At the LDA level, B3 beryllium selenide (BeSe) shows a mean linear thermal expansivity at 300 K of 6.561 ×10⁻⁶ K⁻¹, a mode-averaged Grüneisen parameter at T = 300 K of 0.842, a Cp (300 K) of 39.18 J/(mol K) and an entropy at 298.15 K of 42.44 J/(mol K). At the r2SCAN level, monoclinic Ba₂O(SO₄) (C2/m) shows an isochoric heat capacity C_V at T = 50 K of 54.4 J/(mol K), an isochoric heat capacity C_V at T = 100 K of 89.6 J/(mol K), an isochoric heat capacity C_V at T = 200 K of 124.8 J/(mol K), an isochoric heat capacity C_V at T = 298 K of 146.4 J/(mol K), an isochoric heat capacity C_V at T = 600 K of 178.4 J/(mol K) and an isochoric heat capacity C_V at T = 1000 K of 191.2 J/(mol K). At the r2SCAN, harmonic, at constant volume level, Li2CuVSe2S2 (Cmm2) shows a molar heat capacity at constant volume at 298 K (harmonic, r²SCAN) of 176.0 J/(mol K). According to r2SCAN+rVV10, amorphous Si76B24 oxynitride with 50% N (remark: a learned potential made the glass) has a vibrational contribution to the entropy at 300 K of 1.34 k_B per atom and an energy of zero-point motion of 115 meV atom⁻¹.